DFT results

Y2CuO4 in I4/mmm by DFT (r2SCAN) → cell volume (Z = 2) 171.9 Å³
Ag2ZrCl6 in R-3 by DFT (LDA) → cell volume (hexagonal axes, 27 atoms) 598.3 Å³
PdPt in Fd-3m by DFT (LDA) → cell volume (32 atoms) 463.6 Å³, volume per atom 14.49 Å³
AgCu3 in R-3m by EAM (force field) → cell volume (hexagonal axes) 320.5 Å³, number of atoms in the cell 24
BiAt in C2/m by r²SCAN+rVV10 → cell volume 674.9 Å³, number of atoms in the cell 16
Hf2PdSb3 in P-4m2 by r²SCAN+SOC → cell volume 132.6 Å³, number of atoms in the cell 6, volume per atom 22.10 Å³
NaLa2TlSe4 in P2/m by PET-OMat-S (machine-learned potential) → cell volume 249.8 Å³, number of formula units Z 1
CsLi2As in R-3m by DFT (r2SCAN) → cell volume (hexagonal axes, Z = 3) 327.4 Å³
caesium tetrathiomolybdate (Cs2MoS4) in Pnma by r²SCAN+rVV10 → cell volume (28 atoms) 915.9 Å³
MoSi3C4 in P3m1 by PET-OMAD-S (machine-learned potential) → cell volume (8 atoms) 87.26 Å³
tristrontium tungstate (Sr3WO6) in P1 by r²SCAN+U → cell volume (60 atoms) 859.8 Å³
Pt2GeSi2 in P6_3/mmc by HSE03+SOC → cell volume (Z = 2) 163.1 Å³, volume per atom 16.31 Å³
Sr2GeVO6 in I4/mmm by r²SCAN+U → cell volume (Z = 2) 225.6 Å³
CdSbS2Cl in Pnma by DFT (r2SCAN) → cell volume (Z = 4) 478.4 Å³
CuHgTeI in Pmma by r²SCAN+rVV10 → cell volume (Z = 4) 492.2 Å³, volume per atom 30.76 Å³
Pd20AgAu3 in I4/mmm by DFT (r2SCAN) → cell volume 735.7 Å³, number of formula units Z 2
ScPb in Cmcm by LAK → cell volume (8 atoms) 212.7 Å³
Ga8S8TeSe3 in Pmm2 by hybrid DFT (HSE06) → cell volume (20 atoms) 509.0 Å³
manganese(II) orthovanadate (Mn3V2O8) in P-1 by CHGNet 0.3.0 (machine-learned potential) → cell volume 179.8 Å³, number of formula units Z 1, volume per atom 13.83 Å³
Be2Mg4Te3Se2S in Cm by hybrid DFT (HSE06) → cell volume 615.5 Å³, number of atoms in the cell 24
SrCaRu2O6 in P4/mmm by DFT (PBEsol) → cell volume 117.6 Å³, number of formula units Z 1, volume per atom 11.76 Å³
ZnPtAs2 in R3m by DFT (PBEsol) → cell volume (hexagonal axes, 12 atoms) 258.8 Å³, volume per atom 21.56 Å³
A15 V3Sb by DFT (r2SCAN) → cell volume (8 atoms) 118.0 Å³, volume per atom 14.75 Å³
Pu2H2Br3Cl in P3m1 by r²SCAN+rVV10 → cell volume (Z = 1) 182.0 Å³
monoclinic monocalcium gallate by DFT (r2SCAN) → cell volume (Z = 8) 740.3 Å³, volume per atom 13.22 Å³
FeB-type TiSi in Pnma by optB86b-vdW → cell volume (8 atoms) 118.1 Å³
Co4Ge3As in Pm by DFT (r2SCAN) → cell volume (Z = 1) 104.2 Å³
Ca2AsH in P4/mmm by DFT (PBE) → cell volume 89.53 Å³, number of atoms in the cell 4
Ti4C3As2 in R-3m by DFT (r2SCAN) → cell volume (hexagonal axes) 379.1 Å³, number of atoms in the cell 27, volume per atom 14.04 Å³
Sr2NF in R-3m by PBE+D3(BJ) → cell volume (hexagonal axes, Z = 3) 227.0 Å³
FeSb2O3Br2 in P-1 by r²SCAN+U+rVV10 → cell volume (Z = 2) 328.6 Å³, volume per atom 20.54 Å³
HgO in F-43m by PBE+D3(BJ) (remark: doubtful) → cell volume 146.2 Å³, number of atoms in the cell 8, volume per atom 18.27 Å³